DFT results

defect chalcopyrite cadmium aluminum selenide was studied in r2SCAN with spin–orbit coupling, where its SOC-induced split-off energy of the valence band equals 0.37 eV, its valence-band spin splitting Δ<sub>v</sub> equals 0.00 meV and its conduction-band spin splitting Δ<sub>c</sub> equals 0.00 meV.
vacancy-ordered double perovskite Cs2SnBr6 (Fm-3m) was studied in r2SCAN with spin–orbit coupling, where its SOC-induced split-off energy of the valence band equals 0.31 eV, its valence-band spin splitting Δ<sub>v</sub> equals 0.00 meV, its linear-in-k valence-band spin-splitting parameter equals 0.00 eV Å, its conduction-band spin splitting Δ<sub>c</sub> equals 0.00 meV and its coefficient α of the linear-in-k spin splitting in the conduction band equals 0.00 eV Å.